Computed values

| Crystal | Space group | System | Functional | Remark | Surface energy γ [J m-2] |
|---|---|---|---|---|---|
| In2GeTe4 | I-4 | (112) facet | r²SCAN | may be polar | 0.2 |
| HgCd3In2As2S4 | Pmn21 | (100) facet | r²SCAN | - | 0.4 |
| CoB | Pnma | (100) facet, terminated by Co over B | r²SCAN | - | 3.3 |
| Ca3Ga2Ge4 | C2/m | (010) surface, 6.1 Å film | r²SCAN | - | 0.9 |